InGa14Al in Amm2 by DFT-r2SCAN -> volume-normalised absorption cross-section of a small spherical particle in water over 400–700 nm 1.8 μm²/μm³, volume-normalised absorption cross-section of a small spherical particle in water over 700–1350 nm 0.62 μm²/μm³
Ba3CuAu3 in Imm2 by DFT-r2SCAN -> volume-normalised absorption cross-section of a small spherical particle in water over 400–700 nm 31 μm²/μm³, volume-normalised absorption cross-section of a small spherical particle in water over 700–1350 nm 8.2 μm²/μm³
cubic RuCaRa2O6 in Fm-3m by DFT-r2SCAN -> volume-normalised absorption cross-section of a small spherical particle in water over 400–700 nm 15 μm²/μm³, volume-normalised absorption cross-section of a small spherical particle in water over 700–1350 nm 4.8 μm²/μm³
cubic IrNiMg2 in Fm-3m by DFT-r2SCAN -> volume-normalised absorption cross-section of a small spherical particle in water over 400–700 nm 24 μm²/μm³, volume-normalised absorption cross-section of a small spherical particle in water over 700–1350 nm 4.5 μm²/μm³
tetragonal InAu2Ag2MgSc2 in P-4m2 by DFT-r2SCAN -> volume-normalised absorption cross-section of a small spherical particle in water over 400–700 nm 22 μm²/μm³, volume-normalised absorption cross-section of a small spherical particle in water over 700–1350 nm 5.5 μm²/μm³
tetragonal Ga3InAg4Sr2 in P-4m2 by DFT-r2SCAN -> volume-normalised absorption cross-section of a small spherical particle in water over 400–700 nm 32 μm²/μm³, volume-normalised absorption cross-section of a small spherical particle in water over 700–1350 nm 4.0 μm²/μm³
tetragonal Rh2MnCr in P4/mmm by DFT-r2SCAN -> volume-normalised absorption cross-section of a small spherical particle in water over 400–700 nm 8.9 μm²/μm³, volume-normalised absorption cross-section of a small spherical particle in water over 700–1350 nm 4.0 μm²/μm³
orthorhombic Pd3NiLa3 in Imm2 by DFT-r2SCAN -> volume-normalised absorption cross-section of a small spherical particle in water over 400–700 nm 17 μm²/μm³, volume-normalised absorption cross-section of a small spherical particle in water over 700–1350 nm 6.0 μm²/μm³
orthorhombic Ag5MgBa6 in Cmmm by DFT-r2SCAN -> volume-normalised absorption cross-section of a small spherical particle in water over 400–700 nm 21 μm²/μm³, volume-normalised absorption cross-section of a small spherical particle in water over 700–1350 nm 17 μm²/μm³
monoclinic BiBaAs in C2/m by r2SCAN+rVV10 -> volume-normalised absorption cross-section of a small spherical particle in water over 400–700 nm 14 μm²/μm³, volume-normalised absorption cross-section of a small spherical particle in water over 700–1350 nm 6.4 μm²/μm³
AgIn2Al in R3m by DFT-r2SCAN -> volume-normalised absorption cross-section of a small spherical particle in water over 400–700 nm 4.9 μm²/μm³, volume-normalised absorption cross-section of a small spherical particle in water over 700–1350 nm 1.7 μm²/μm³
tetragonal SnCoLa2Ca in P4/mmm by DFT-r2SCAN -> volume-normalised absorption cross-section of a small spherical particle in water over 400–700 nm 16 μm²/μm³, volume-normalised absorption cross-section of a small spherical particle in water over 700–1350 nm 5.9 μm²/μm³
rhombohedral ZrScPSe in R3m by DFT-r2SCAN -> volume-normalised absorption cross-section of a small spherical particle in water over 400–700 nm 18 μm²/μm³, volume-normalised absorption cross-section of a small spherical particle in water over 700–1350 nm 7.7 μm²/μm³
HfIrZn in Cmcm by DFT-r2SCAN -> volume-normalised absorption cross-section of a small spherical particle in water over 400–700 nm 16 μm²/μm³, volume-normalised absorption cross-section of a small spherical particle in water over 700–1350 nm 6.7 μm²/μm³
La2Ir4CuGe3 in P-4m2 by DFT-r2SCAN -> volume-normalised absorption cross-section of a small spherical particle in water over 400–700 nm 15 μm²/μm³, volume-normalised absorption cross-section of a small spherical particle in water over 700–1350 nm 4.4 μm²/μm³
rhombohedral Mg9CaBa2 in R-3m by DFT-r2SCAN -> volume-normalised absorption cross-section of a small spherical particle in water over 400–700 nm 22 μm²/μm³, volume-normalised absorption cross-section of a small spherical particle in water over 700–1350 nm 4.5 μm²/μm³
monoclinic VZrS4 in C2/m by r2SCAN+rVV10 -> volume-normalised absorption cross-section of a small spherical particle in water over 400–700 nm 13 μm²/μm³, volume-normalised absorption cross-section of a small spherical particle in water over 700–1350 nm 4.7 μm²/μm³
rhombohedral Bi2Sn4P in R-3m by r2SCAN+rVV10 -> volume-normalised absorption cross-section of a small spherical particle in water over 400–700 nm 5.9 μm²/μm³, volume-normalised absorption cross-section of a small spherical particle in water over 700–1350 nm 1.4 μm²/μm³
YSc5Au6 in Immm by DFT-r2SCAN -> volume-normalised absorption cross-section of a small spherical particle in water over 400–700 nm 26 μm²/μm³, volume-normalised absorption cross-section of a small spherical particle in water over 700–1350 nm 8.6 μm²/μm³
HfNbMo in Imma by DFT-r2SCAN -> volume-normalised absorption cross-section of a small spherical particle in water over 400–700 nm 9.7 μm²/μm³, volume-normalised absorption cross-section of a small spherical particle in water over 700–1350 nm 3.7 μm²/μm³
rhombohedral AgTi2N in R-3m by DFT-r2SCAN -> volume-normalised absorption cross-section of a small spherical particle in water over 400–700 nm 18 μm²/μm³, volume-normalised absorption cross-section of a small spherical particle in water over 700–1350 nm 6.6 μm²/μm³
tetragonal Ir9RhV2 in P4/mmm by DFT-r2SCAN -> volume-normalised absorption cross-section of a small spherical particle in water over 400–700 nm 6.7 μm²/μm³, volume-normalised absorption cross-section of a small spherical particle in water over 700–1350 nm 2.3 μm²/μm³
tetragonal SnIn2Y in P4/mmm by DFT-r2SCAN -> volume-normalised absorption cross-section of a small spherical particle in water over 400–700 nm 12 μm²/μm³, volume-normalised absorption cross-section of a small spherical particle in water over 700–1350 nm 3.5 μm²/μm³
orthorhombic In9Ag2Sr3 in Immm by DFT-r2SCAN -> volume-normalised absorption cross-section of a small spherical particle in water over 400–700 nm 13 μm²/μm³, volume-normalised absorption cross-section of a small spherical particle in water over 700–1350 nm 3.7 μm²/μm³